Calculated properties

| compound | symmetry | theory | remark | result |
|---|---|---|---|---|
| trigonal BeCd$_{2}$Se$_{3}$ | P3m1 | r²SCAN+D3(BJ) | - | cell volume (Z = 1) 146.0 Å³ |
| cubic BaInPt$_{4}$ | F$\bar{4}$3m | PET-OMat-S (machine-learned potential) | - | volume of the unit cell (24 atoms) 487.3 Å³; volume per atom 20.30 Å³ |
| monoclinic IrS$_{6}$ScY$_{2}$ | P2$_{1}$/c | DFT-r2SCAN | - | cell volume (20 atoms) 397.8 Å³ |
| MgLa2SiO6 | R-3 | DFT-r2SCAN | - | cell volume (hexagonal axes, Z = 3) 331.1 Å³; volume per atom 11.04 Å³ |
| tetragonal Ba1 O5 Pt1 Sm2 | P4/mbm, #127 | DFT-r2SCAN | - | volume of the unit cell (Z = 2) 264.2 Å³ |
| cubic CSn$_{2}$ | Fm$\bar{3}$m | DFT-HSE06 | - | conventional cell volume 249.2 Å³; number of atoms in the cell 12 |
| Mn4NiIr2Ga | I-4m2 | DFT-r2SCAN | - | volume of the unit cell (16 atoms) 214.4 Å³; volume per atom 13.40 Å³ |
| MoWS6 | P4mm | DFT-PBEsol | - | unit cell volume 231.2 Å³; number of formula units Z 1; volume per atom 28.90 Å³ |
| Cu2SiS3 | Cmc21 | WC | - | unit cell volume 413.6 Å³; number of atoms in the cell 24; volume per atom 17.23 Å³ |
| Pd2PtSe6 | R-3 | r²SCAN+rVV10 | - | conventional cell volume (hexagonal axes) 544.6 Å³; number of formula units Z 3; volume per atom 20.17 Å³ |
| SrCaMgN6C6O6 | R3 | r²SCAN+D3(BJ)-ATM | - | cell volume V (hexagonal axes) 642.4 Å³; number of atoms in the cell 63 |
| CaLaPt2 | Fm-3m | DFT-r2SCAN | - | volume of the conventional unit cell 363.0 Å³; number of atoms in the cell 16 |
| triclinic HfLu$_{7}$O$_{48}$SbW$_{11}$ | P1 | DFT-r2SCAN | - | unit cell volume 871.1 Å³; number of formula units Z 1; volume per atom 12.81 Å³ |
| scheelite GeO$_{4}$Zr | - | SevenNet-l3i5 (machine-learned potential) | - | unit-cell volume (24 atoms) 260.3 Å³ |
| CdHg3S4 | I-42m | DFT-PBEsol | - | volume of the conventional unit cell 405.5 Å³; number of formula units Z 2 |
| Sc5Nb2O12 | C2/m | DFT-r2SCAN | - | conventional cell volume 439.5 Å³; number of atoms in the cell 38 |
| orthorhombic AuITe$_{2}$ | Pmma | DFT-r2SCAN | - | volume of the unit cell 255.6 Å³; number of formula units Z 2; volume per atom 31.95 Å³ |
| orthorhombic AgC$_{4}$N$_{4}$Pd | Cmcm | r²SCAN+rVV10 | - | unit cell volume (40 atoms) 692.3 Å³; volume per atom 17.31 Å³ |
| orthorhombic Ca$_{3}$CuIr | Pmmn | DFT-r2SCAN | - | cell volume V (10 atoms) 249.8 Å³; volume per atom 24.98 Å³ |
| monoclinic F$_{7}$K$_{3}$N$_{2}$O$_{6}$Sb$_{2}$ | C2/m | DFT-r2SCAN | - | unit-cell volume (Z = 2) 599.6 Å³ |
| CuAu-I-type AsGa$_{2}$Sb | - | MACE-MPA-0 (machine-learned potential) | - | unit cell volume (4 atoms) 106.8 Å³ |
| monoclinic AuCuO$_{2}$ | P2$_{1}$/m | r²SCAN+D3(BJ) | - | volume of the unit cell 204.7 Å³; number of formula units Z 4 |
| tetragonal AgO$_{4}$SbZn | I$\bar{4}$ | DFT-r2SCAN | - | volume of the conventional unit cell (14 atoms) 226.6 Å³ |
| cubic CoMo$_{4}$Nb | F$\bar{4}$3m | PET-OMat-S (machine-learned potential) | not the ground state | unit cell volume 395.4 Å³; number of formula units Z 4 |
| monoclinic As | C2/m | DFT-r2SCAN | - | unit cell volume (20 atoms) 505.0 Å³ |
| cubic In$_{3}$Sn | Pm$\bar{3}$m | DFT-PBEsol | - | unit cell volume (Z = 1) 103.1 Å³ |
| Sc2Hf | C2/m | DFT-r2SCAN | - | volume of the unit cell 285.0 Å³; number of formula units Z 4 |
| Yb2PdPtSb2 | P-4m2 | SevenNet-l3i5 (machine-learned potential) | - | unit cell volume 145.5 Å³; number of atoms in the cell 6; volume per atom 24.25 Å³ |
| TiNi6Si | P4/mmm | OFR2 | - | cell volume V 86.64 Å³; number of atoms in the cell 8 |
| wurtzite OZn | P6$_{3}$mc | CHGNet 0.3.0 (machine-learned potential) | - | unit cell volume (Z = 2) 49.60 Å³; volume per atom 12.40 Å³ |
| HfZrC2 | P4/mmm | DFT (LDA) | - | unit cell volume 48.84 Å³; number of atoms in the cell 4; volume per atom 12.21 Å³ |
| cubic InRh$_{2}$Zn | Fm$\bar{3}$m | DFT (LDA) | - | unit-cell volume (16 atoms) 230.1 Å³; volume per atom 14.38 Å³ |